Simulation summary

According to r2SCAN, a-SiO2/largely crystalline HfO2 with an oxide layer holding 3.6×10¹⁴ Bi cations per cm² (remark: a learned potential made the glass; this method failed its lab check) has a ΔVt of -0.483 V, a thickness added by the inserted layer of 1.604 Å and an energy per cation relative to the crystalline oxide of -0.541 eV.